Computed values

Crystal; Symmetry; System; Theory; Third- to second-order force ratio F_3/F_2 in percent at classical thermal displacements; Percentage contribution of four-phonon processes to the scattering of heat-carrying phonons; Percentage contribution of tunneling to thermal conductivity
V3CrGaSe8; R3m, No. 160; at 600 K; r2SCAN; 25; 5; 5
AlYSe3; Cmc21, No. 36; at 300 K; r2SCAN+rVV10; 19; 9; 2
Sr2Bi2Te5; P-3m1; at 300 K; r2SCAN+rVV10; 21; 8; 8
Cu3NbTe2S2; Cmm2; at 600 K; r2SCAN; 27; 19; 3
4H-Ge; P63/mmc; at 300 K; r2SCAN; 15; 7; 0.00
BiScO4; Cmmm; at 300 K; r2SCAN; 15; 4; 1
Ba2Gd(BO3)2Cl; P21/m; at 300 K; r2SCAN; 14; 15; 25
Sr2Sn; Pnma; at 300 K; r2SCAN; 19; 9; 12